According to r2SCAN, Ir₂CrW in Pmm2, no. 25 has a stiffness coefficient c44 of 133 GPa, a stiffness coefficient c55 of 139 GPa and a stiffness coefficient c66 of 158 GPa.
According to r²SCAN+rVV10, an I4/m Zr₅Te₄(100)/Pa-3 MgSe₂(110) stack has a shortest film–substrate distance of 2.49 angstrom and an interfacial dipole energy of -1.42 eV.
At the HSE06 level, Tl3Cu2MgF9 in P4/mmm shows a calculated electronic band gap of 1.84 eV.
According to r2SCAN, Zn₇Cu₂Y₃ in R-3m, no. 166 has an average volume of yttrium atoms by Bader partitioning of 16.5 Å^3, an average volume of copper atoms by Bader partitioning of 15.7 Å^3 and an average volume of zinc atoms by Bader partitioning of 18.1 Å^3.
According to r²SCAN+rVV10 with HSE06 band edges, the Fm-3m SrCl₂(111)/P-3m1 TiS₂(0001) interface has a valence band discontinuity ΔEv (positive if higher in SrCl₂) of -1.50 eV and a conduction band discontinuity ΔEc (positive if higher in SrCl₂) of 4.54 eV.
According to r²SCAN+U+rVV10, RbYCo2Cl8 in C2/m has a convex hull distance ΔE_hull of 86 meV per atom and a D_calc of 2.80 g/cm³.
At the r²SCAN+rVV10 with HSE06 band edges level, the I-42m Ag₂ZnSnS₄(103)/P2₁/m TiS₃(101) interface shows a valence band discontinuity ΔEv (positive if higher in Ag₂ZnSnS₄) of 0.03 eV and a conduction band discontinuity ΔEc (positive if higher in Ag₂ZnSnS₄) of 0.27 eV.
At the vdW-DF-C09 level, Ag3CuSe2 in R32 (-0.5% biaxial strain in the (11-20) plane) shows a D(E) averaged from about 0.2 eV below to about 0.2 eV above EF of 0.055 states/eV per atom, an elastic strain energy of 0.185 meV per atom and a mean in-plane stress σ∥ (positive = tensile) of -0.317 GPa.
At the PBEsol+DMFT at 600 K level, MnSi₂B₂O₈ in P-1, no. 2 shows a DMFT magnetic-ion character of the band-edge states (lesser of the two edge values, 0 if there is no gap or a broad band defines it) of 78 %.
According to r²SCAN+rVV10, C₁₅H₁₆ClNO₂S in P-1, no. 2 has a convex hull distance ΔE_hull of 207 meV per atom, a cohesive energy per atom of 4.82 eV atom⁻¹ and a D_calc of 1.53 g/cm³.
At the HSE06 level, CaLiSb in Pnma, no. 62 shows a calculated smallest direct band-gap energy Eg,dir of 1.21 eV and a bandgap calculated with spin–orbit coupling (SOC) of 1.05 eV.
According to r²SCAN+rVV10, InTlF₂ in P4mm, no. 99 has a calculated electronic band gap of 0.60 eV.
At the r2SCAN level, SnCu₃Cs₂F₁₂ in P2₁/c, no. 14 shows a net magnetic moment μ of 0.00 Bohr magnetons per atom.
According to r²SCAN+rVV10, Cu2ZnGeTe3S in Cm has an optical absorption per unit volume of a small spherical particle in water between 400 and 700 nm of 7.2 μm²/μm³ and an optical absorption per unit volume of a small spherical particle in water between 700 and 1350 nm of 4.0 μm²/μm³.
According to G₀W₀@r²SCAN, Nb₄TiBa₂O₉ in P4/mmm, no. 123 has a band narrowing at EF from r2SCAN to G0W0 of -11 %, a G0W0 occupied bandwidth (r2SCAN starting point) of 9.09 eV and a quasiparticle renormalization factor Z at EF from G₀W₀ on top of r²SCAN of 0.65.
At the r²SCAN+rVV10 with HSE06 band edges level, W on Nb's site in Rb2AgNbS4 in Fddd shows a ZPL energy for hole capture by the 0 charge state of 1.84 eV, a structural relaxation energy after a defect of charge 0 captures a hole of 0.32 eV, an average vibrational quantum for hole capture by a center of charge 0 of 42 meV, a Huang–Rhys factor (lower bound) for hole capture in the 0 charge state of 7.6, a classical barrier height Eb for nonradiative h⁺ capture at q = 0 of 1.80 eV and a PL band maximum ħω_max for radiative capture of a VBM hole in charge state 0 of 1.52 eV.